monoclinic SnMnCu2Te2S2 in C2 / DFT-r2SCAN / second-order elastic constant C46: 0.2 GPa
ScAl3N4 in Amm2, -2.4% uniaxial strain along [010] / DFT-HSE06 / computed VBM–CBM gap: 4.11 eV
chalcopyrite CdGeP2 in I-42d, electrons as charge carriers / r2SCAN + spin-orbit coupling / maximum power factor per unit relaxation time (PF/τ) at 300 K: 20 ×10¹⁰ W/(m K² s) / maximum power factor per unit relaxation time (PF/τ) at 600 K: 60 ×10¹⁰ W/(m K² s) / maximum power factor per unit relaxation time (PF/τ) at 900 K: 95 ×10¹⁰ W/(m K² s)
Ag2ZnSiS4 in Pmn21, Ge substituting for Si, 1 in 4 / DFT (LDA) (remark: doubtful: it includes the strain energy of another functional's geometry) / ΔE_sub: 0.97 eV
tetragonal Ir5Mg2B2P in P4/mbm / DFT-r2SCAN (remark: metallic, and in good metals electrons carry most of the heat) / bulk modulus divided by modulus of rigidity: 2.42 / longitudinal elastic wave velocity (vl): 5.24 km/s / vt: 2.71 km/s / average acoustic velocity: 3.03 km/s / Debye temperature: 388 K / theoretical minimum κL: 1.1 W/m-K
tetragonal Sc5CN4 in I4/m / DFT-PBEsol / lowest optical phonon frequency at Γ (imaginary shown as negative): 262.3 1/cm
rhombohedral Ni9Hf2Sc in R-3m / DFT-r2SCAN / magnitude of the Hf quadrupole coupling constant: 464 MHz / highest nuclear quadrupole resonance frequency of hafnium: 99.4 MHz
amorphous TiO2, Re on Ti's site, mean over sites / DFT-HSE06 (remark: this method failed its lab check; a learned potential made the glass) / Anderson effective correlation energy U for the +2 charge state: 0.57 eV / Anderson effective correlation energy U for the +1 charge state: 0.38 eV
PbSn5Se6 in C2/m, neutral Sn vacancy (site 3 of 3), 36-atom cell, from the pure elements / DFT-PBEsol / formation energy E_f: 0.92 eV
monoclinic AlInSe3 in Cm / DD-r2SCANH with spin-orbit coupling / computed VBM–CBM gap: 2.14 eV
orthorhombic Zr2CaTeO8 in Cmmm, at 300 kelvin / DFT-r2SCAN / lattice thermal conductivity along the a axis: 12 W/m-K / κL,b: 8.7 W/m-K / κph ∥ c: 10 W/m-K
orthorhombic AsTe3 in Cmmm / r2SCAN+rVV10 / shear modulus G: 13.9 GPa / Young's modulus E: 39.0 GPa / Poisson ratio: 0.40 / D_calc: 6.66 g/cm³ / bulk modulus B: 62.8 GPa / universal elastic anisotropy index: 5.4
CsCl-type TbZn(111)/fcc Co(111) stack / r2SCAN+rVV10 / work of separation per unit area: 3.36 J/m2 / shortest film–substrate distance: 2.46 Å / work function of the film minus that of the substrate: -1.27 eV
rhombohedral Zn3CdO4 in R3m, at 3 gigapascals / DFT-r2SCAN / lowest optical phonon frequency at Γ (imaginary shown as negative): 36.21 1/cm
trigonal OsCoBaO6 in P312, at 600 kelvin / r2SCAN+U / size of cubic forces relative to harmonic forces in per cent for classical thermal motion: 22 / four-phonon scattering as a percentage of all scattering of heat-carrying phonons: 13 / percentage contribution of tunneling to thermal conductivity: 10
Na2LiNi3O6 in P-1 / r2SCAN+U / dNN(Ni–O): 1.88 Å / dNN(Li–O): 2.22 Å / dNN(Na–O): 2.24 Å